Computed values

r2SCAN meta-GGA predicts that MgSeO3 [Pnma] (at 600 K) has a lattice thermal conductivity (a) of 3.1 W/(m K), a lattice thermal conductivity (b) of 3.3 W/(m K) and a lattice thermal conductivity (c) of 3.0 W/(m K).
r2SCAN meta-GGA predicts that strontium pyrotantalate [C2/m] (at 300 K) has a lattice thermal conductivity of 3.5 W/(m K), an isotopically pure lattice thermal conductivity of 3.5 W/(m K), a lattice thermal conductivity in 100 nm grains of 2.4 W/(m K), a lattice thermal diffusivity of 1.9 mm²/s, an isochoric heat capacity of 1.82 MJ/(m³ K) and a heat capacity weighted anharmonic linewidth percent of frequency of 3.5.
r2SCAN meta-GGA predicts that Ba4PdTi2O10 [Cmce] (at 600 K) has a lattice thermal conductivity of 1.2 W/(m K), an isotopically pure lattice thermal conductivity of 1.2 W/(m K), a lattice thermal conductivity in 100 nm grains of 1.2 W/(m K), a lattice thermal diffusivity of 0.47 mm²/s, an isochoric heat capacity of 2.62 MJ/(m³ K) and a heat capacity weighted anharmonic linewidth percent of frequency of 6.8.
r2SCAN meta-GGA predicts that monoclinic nickel diphosphide (at 600 K) has a lattice thermal conductivity of 20 W/(m K), an isotopically pure lattice thermal conductivity of 20 W/(m K), a lattice thermal conductivity in 100 nm grains of 12 W/(m K), a lattice thermal diffusivity of 7.4 mm²/s, an isochoric heat capacity of 2.68 MJ/(m³ K) and a heat capacity weighted anharmonic linewidth percent of frequency of 0.89.
r2SCAN meta-GGA gives sodium yttrium sulfate [P2<sub>1</sub>/m] (at 300 K) a lattice thermal conductivity of 1.9 W/(m K), an isotopically pure lattice thermal conductivity of 1.9 W/(m K), a lattice thermal diffusivity of 0.88 mm²/s and an isochoric heat capacity of 2.16 MJ/(m³ K).
r2SCAN meta-GGA gives scheelite-type yttrium orthovanadate (at 600 K) a lattice thermal conductivity of 3.9 W/(m K), an isotopically pure lattice thermal conductivity of 3.9 W/(m K), a lattice thermal conductivity in 100 nm grains of 3.4 W/(m K), a lattice thermal diffusivity of 1.2 mm²/s, an isochoric heat capacity of 3.20 MJ/(m³ K) and a heat capacity weighted anharmonic linewidth percent of frequency of 3.4.
r2SCAN meta-GGA gives Y2Ti2O5Se2 [I4/mmm] (at 300 K) a lattice thermal conductivity (a) of 7.2 W/(m K), a lattice thermal conductivity (b) of 7.2 W/(m K) and a lattice thermal conductivity (c) of 2.8 W/(m K).
r2SCAN meta-GGA gives CuMg(SO4)2 [P21/c] (at 600 K) a lattice thermal conductivity (a) of 2.1 W/(m K), a lattice thermal conductivity (b) of 2.5 W/(m K) and a lattice thermal conductivity (c) of 2.4 W/(m K).